| Crystal | Space group | Functional | Result |
|---|---|---|---|
| YZrAs | P4/nmm | r²SCAN | zz component of the As electric-field-gradient tensor in its principal axis system 0.18 ×10²¹ V/m²; (V_xx − V_yy)/V_zz at the As site 0.00; abs(C_Q) for As 1.34 MHz; highest-frequency As NQR line 0.668 MHz |
| Ru2AlGe | P4/mmm | r²SCAN | zz component of the Ru electric-field-gradient tensor in its principal axis system -3.11 ×10²¹ V/m²; (V_xx − V_yy)/V_zz at the Ru site 0.12; abs(C_Q) for Ru 34.5 MHz; highest-frequency Ru NQR line 10.3 MHz; zz component of the Al electric-field-gradient tensor in its principal axis system -0.97 ×10²¹ V/m²; (V_xx − V_yy)/V_zz at the Al site 0.00 |
| Na₂PbCl₆ (sodium hexachloroplumbate) | R3̄ | r2SCAN+rVV10 | zz component of the Na electric-field-gradient tensor in its principal axis system 0.24 ×10²¹ V/m²; (V_xx − V_yy)/V_zz at the Na site 0.00; abs(C_Q) for Na 0.603 MHz; highest-frequency Na NQR line 0.302 MHz; zz component of the Pb electric-field-gradient tensor in its principal axis system 2.73 ×10²¹ V/m²; (V_xx − V_yy)/V_zz at the Pb site 0.00 |
| RbZn2NpCl8 | R-3 | r2SCAN+U | zz component of the Rb electric-field-gradient tensor in its principal axis system 1.81 ×10²¹ V/m²; (V_xx − V_yy)/V_zz at the Rb site 0.00; abs(C_Q) for Rb 5.84 MHz; highest-frequency Rb NQR line 2.92 MHz; zz component of the Zn electric-field-gradient tensor in its principal axis system -4.92 ×10²¹ V/m²; (V_xx − V_yy)/V_zz at the Zn site 0.00 |